Compound	Space group	Theory	Result
NaTb(SO4)2·H2O	P3_121, no. 152	r²SCAN	refractive indices for light polarised (across c) 1.580; refractive indices for light polarised (along c) 1.636
Se3S2	Cc	r²SCAN	refractive indices for light polarised (along b) 1.994; refractive indices for light polarised (at θ = 51° from z and φ = 180° from x) 2.344; refractive indices for light polarised (at θ = 39° from z and φ = 0° from x) 2.548
Li2TaNbO6	P4mm	r²SCAN	refractive indices for light polarised (across c) 2.077; refractive indices for light polarised (along c) 1.978
InBi3Se6	R3m, no. 160	r2SCAN and r2SCAN+rVV10	refractive indices for light polarised (across c) 3.944; refractive indices for light polarised (along c) 3.247